CoPt (100) (P4/mmm) on an Ir2Si (010) (Pnma) substrate by r²SCAN+rVV10 → work of separation per unit area 4.19 J/m2, shortest interfacial contact distance 2.45 Å, work function of CoPt minus that of Ir2Si -0.46 eV
Hf2Ge (101) (I4/mcm) on a Hf2Si (101) (I4/mcm) substrate by r²SCAN+rVV10 → work of separation per unit area 4.92 J/m2, shortest interfacial contact distance 2.61 Å, work function of Hf2Ge minus that of Hf2Si 0.0584 eV